{"compound": "Cu3Sn", "space_group": "Pm-3m", "method": "r2SCAN", "volume of the conventional unit cell (4 atoms) [Å³]": 56.15}
{"compound": "AlAsBN", "space_group": "P3m1", "method": "LDA", "cell volume V (Z = 1) [Å³]": 48.35}
{"compound": "Ir2O5Sr", "space_group": "Pbcm", "method": "r2SCAN", "conventional cell volume [Å³]": 377.6, "number of atoms in the cell": 32, "volume per atom [Å³]": 11.80}
{"compound": "ordered In0.25Al0.75P", "space_group": "Pmm2", "method": "LDA", "unit-cell volume (8 atoms) [Å³]": 168.8}
{"compound": "Ga3Ge4InPt4", "space_group": "P-43m", "method": "r2SCAN", "conventional cell volume [Å³]": 219.7, "number of formula units Z": 1}
{"compound": "Ag3Cu2Sc", "space_group": "Imm2", "method": "PBEsol", "cell volume (12 atoms) [Å³]": 189.3}
{"compound": "Ga5InSb29", "space_group": "P3m1", "method": "PBEsol", "cell volume [Å³]": 1029, "number of formula units Z": 1}
{"compound": "MnAu4Al", "space_group": "C2/m", "method": "r2SCAN", "unit-cell volume (Z = 2) [Å³]": 199.0}